r2SCAN predicts that orthorhombic SrLaCrO₄ (space group P2₁2₁2₁, no. 19) has a total magnetic moment per formula unit of 0.00 μB.
r2SCAN gives tetragonal Pd₂Cu (space group I4/mmm, no. 139) a total magnetic moment per formula unit of 0.00 μB.
r2SCAN predicts that rhombohedral Ag₅Fe₃F₁₄ (space group R3̄m, no. 166) (remark: the magnetic order is undecided) has a total magnetic moment per formula unit of 0.00 μB.
r2SCAN gives orthorhombic BiNb₄Se₈ (space group Imm2, no. 44) a total magnetic moment per formula unit of 0.58 μB.
LDA predicts that CsTiSSe (space group Pmm2) (remark: another spin order may be lower) has a total magnetic moment per formula unit of 0.83 μB.
r2SCAN gives rhombohedral KMoCl₄ (space group R3, no. 146) a total magnetic moment per formula unit of 0.00 μB.
r2SCAN predicts that hexagonal Hf₂CoAl₃ (space group P6₃/mmc, no. 194) has a total magnetic moment per formula unit of 1.73 μB.
r2SCAN gives triclinic Pb₇Bi₄Te₁₁Se₂ (space group P1̄, no. 2) a total magnetic moment per formula unit of 0.00 μB.
r2SCAN predicts that AcCu3Te3 (space group R-3) has a total magnetic moment per formula unit of 0.00 μB.
SCAN predicts that L12 Ni₃Pt has a total magnetic moment per formula unit of 2.81 μB.
HSE06 predicts that KMnTe2 (space group I-4m2) has a total magnetic moment per formula unit of 4.0 μB.
HSE03 predicts that rhombohedral YFe₂NiGa₄ (space group R3̄m, no. 166) (remark: another spin order may be lower) has a total magnetic moment per formula unit of 5.42 μB.
r²SCAN+rVV10 predicts that Ag2CdSnSe3S (space group P1) has a total magnetic moment per formula unit of 0.00 μB.
r2SCAN gives cubic BeP₂N₄ (space group Fd3̄m, no. 227) a total magnetic moment per formula unit of 0.00 μB.
r²SCAN+rVV10 gives Cs2Ag2SiTe4 (space group Ibam) a total magnetic moment per formula unit of 0.00 μB.
r²SCAN+rVV10 gives sulvanite Cu₃VS₄ (space group P4̄3m, no. 215) a total magnetic moment per formula unit of 0.00 μB.